Computed values

C6H13InO3 (space group P1) by r2SCAN + SOC -> electronic band gap at the r2SCAN+SOC level 4.27 eV
BiCsO₃ (space group R3̄, no. 148) by r2SCAN + SOC -> electronic band gap at the r2SCAN+SOC level 1.61 eV
Ag₂HgS₂SnTe₂ (space group C2, no. 5) by r2SCAN + SOC -> electronic band gap at the r2SCAN+SOC level 0.17 eV
Te2Se (space group R3m) by r2SCAN + SOC -> electronic band gap at the r2SCAN+SOC level 0.32 eV
C₁₄H₁₂Br₂O₂ (space group C2/c, no. 15) by r2SCAN + SOC -> electronic band gap at the r2SCAN+SOC level 4.07 eV
CsHO (space group P2₁/m, no. 11) by r2SCAN + SOC -> electronic band gap at the r2SCAN+SOC level 4.19 eV
PRb₂SbSn₂ (space group P3m1, no. 156) by r2SCAN + SOC -> electronic band gap at the r2SCAN+SOC level 0.27 eV
Na3Ca2NbS6 (space group C2/m) by r2SCAN + SOC -> electronic band gap at the r2SCAN+SOC level 1.35 eV
Sr2ZnBi2 (space group Pbcm) by r2SCAN + SOC -> electronic band gap at the r2SCAN+SOC level 0.08 eV
FrSbF6 (space group R-3) by r2SCAN + SOC -> electronic band gap at the r2SCAN+SOC level 5.98 eV
Tl6IBr5 (space group C2/m) by r2SCAN + SOC -> electronic band gap at the r2SCAN+SOC level 2.06 eV
Be2TeSe (space group I-42d) by r2SCAN + SOC -> electronic band gap at the r2SCAN+SOC level 2.43 eV
AlB₄H₂₀N (space group Fddd, no. 70) by r2SCAN + SOC -> electronic band gap at the r2SCAN+SOC level 7.17 eV
Sc(SO4)Cl (space group P4/nmm) by r2SCAN + SOC -> electronic band gap at the r2SCAN+SOC level 4.51 eV
LaAgOS (space group Pcca) by r2SCAN + SOC -> electronic band gap at the r2SCAN+SOC level 2.73 eV